DFT results

Within r2SCAN, MoGeSi (space group Pnma) is found to have a magnetic moment per formula unit of 0.00 μB. double perovskite Sr2MgUO6 was studied in r2SCAN, where its net magnetic moment equals 0.00 μB/formula unit. Within r2SCAN+U+rVV10, Ni2MnCl6 (space group C2/m) is found to have a total spin moment per formula unit of 0.00 μB. Within r2SCAN+rVV10, BiSnF5 (space group C2) is found to have a total spin moment of 0.00 μB per formula unit.